Q: What does HSE06 give for the (110) face of Cd3 Mg1 O4 in P-43m, No. 215 (outermost layer O, subsurface 2 Cd, from the bulk band edges)?
A: The surface electron affinity (EA) is 4.84 eV.